Calculated properties

Q: What does WC give for monoclinic Zn₂Pb₂Bi₃As in C2, monoclinic (remark: doubtful: it includes the strain energy of another functional's geometry)?
A: The E_form is 0.14 eV per atom.

Q: What does DFT-LDA give for orthorhombic InSbTe₃ in Cmc2₁, orthorhombic?
A: The E_form is -0.19 eV per atom.

Q: What does r2SCAN meta-GGA give for MgAlB15C in P21/c (no spin)?
A: The E_form is -0.05 eV per atom.

Q: What does r2SCAN+rVV10 give for orthorhombic SrIn₂Se₄ in Pnma, orthorhombic?
A: The E_form is -1.18 eV per atom.

Q: What does DFT (PBEsol) give for tetragonal BaMg₄Ga₂Sn in P4/mmm, tetragonal?
A: The E_form is -0.31 eV per atom.

Task: estimate the r2SCAN+rVV10 result for hexagonal AuCd₃ in P6₃cm, hexagonal.
Answer: E_form -0.16 eV per atom

Q: What does r2SCAN meta-GGA give for orthorhombic RhUS₃ in Pnma, orthorhombic?
A: The E_form is -1.31 eV per atom.

Task: estimate the r2SCAN meta-GGA result for TmCuIn in P-62m.
Answer: E_form -0.50 eV per atom

Q: What does r2SCAN+rVV10 give for monoclinic Na₂CeThTe₄ in P2/m, monoclinic?
A: The E_form is -1.43 eV per atom.

Task: estimate the DFT-LDA result for monoclinic ordered Zn₀.₅Hg₀.₅Te₀.₅Se₀.₅ in Cm, monoclinic.
Answer: E_form -0.27 eV per atom

Task: estimate the DFT-LDA result for CaYPtGa in Amm2 (remark: doubtful: it relaxed to a cell whose proportions differ from the given one's by over 8%).
Answer: E_form -0.86 eV per atom

Q: What does r2SCAN meta-GGA give for monoclinic V₅Se₂S₆ in C2/m, monoclinic?
A: The E_form is -1.15 eV per atom.

Task: estimate the r2SCAN+rVV10 result for monoclinic K₃PuBr₇ in Cm, monoclinic.
Answer: E_form -1.78 eV per atom

Q: What does r2SCAN meta-GGA give for hexagonal SrCo₃B₂ in P6/mmm, hexagonal?
A: The E_form is -0.05 eV per atom.

Q: What does r2SCAN+rVV10 give for K2NiF4-type Ca₂GeO₄ in I4/mmm, tetragonal?
A: The E_form is -2.78 eV per atom.

Task: estimate the r2SCAN meta-GGA result for rhombohedral AgZn₂Al in R3m, rhombohedral.
Answer: E_form 0.01 eV per atom

Q: What does PET-OMAD-S (machine-learned potential) give for HfTaB4 in P6/mmm?
A: The E_form is -0.90 eV per atom.

Task: estimate the AM05 result for tetragonal Ti₄CrMoCo₂ in P4/mmm, tetragonal (remark: doubtful: it includes the strain energy of another functional's geometry).
Answer: E_form -0.20 eV per atom

Task: estimate the r2SCAN meta-GGA result for cubic La₄Ge₃ in I-43d, cubic.
Answer: E_form -0.97 eV per atom

Task: estimate the r2SCAN meta-GGA result for trigonal NaSr₁₇Cu₁₈P₁₈ in P-3m1, trigonal.
Answer: E_form -0.93 eV per atom

Task: estimate the AM05 result for tetragonal AuGaTe₂ in I-42d, tetragonal.
Answer: E_form -0.20 eV per atom

Task: estimate the optB86b-vdW result for monoclinic Ba₂Sr₄Se₃Te₃ in C2/m, monoclinic (remark: doubtful: it includes the strain energy of another functional's geometry).
Answer: E_form -1.96 eV per atom

Task: estimate the HSE06 hybrid DFT result for trigonal CoNi₂CuSn₄ in P3m1, trigonal (remark: doubtful: it includes the strain energy of another functional's geometry).
Answer: E_form -0.06 eV per atom

Task: estimate the HSE06 hybrid DFT result for tetragonal Cu₂ZrO₄ in I4₁/a, tetragonal.
Answer: E_form -1.90 eV per atom

Q: What does r2SCAN meta-GGA give for hexagonal Fe₃Sn₂Ge in P6/mmm, hexagonal?
A: The E_form is 0.07 eV per atom.

Task: estimate the r2SCAN+rVV10 result for monoclinic ordered Ba₀.₂Sr₀.₈O in C2/m, monoclinic.
Answer: E_form -2.98 eV per atom

Q: What does r2SCANh give for triclinic NbNOF₆ in P-1, triclinic?
A: The E_form is -2.46 eV per atom.

Q: What does r2SCAN meta-GGA give for tetragonal MgRhPd₆ in P4/mmm, tetragonal?
A: The E_form is -0.20 eV per atom.

Q: What does r2SCAN meta-GGA give for orthorhombic Ir₃WO₈ in Immm, orthorhombic?
A: The E_form is -1.26 eV per atom.

Q: What does WC give for LiBa4Bi3O12 in Im-3m (remark: doubtful: it includes the strain energy of another functional's geometry)?
A: The E_form is -1.86 eV per atom.

Q: What does r2SCAN+D3(BJ) give for LaNbSe4 in I41/a (remark: doubtful: it includes the strain energy of another functional's geometry)?
A: The E_form is -1.31 eV per atom.

Q: What does r2SCAN meta-GGA give for tetragonal RhIr₂InB in P4/mmm, tetragonal?
A: The E_form is -0.25 eV per atom.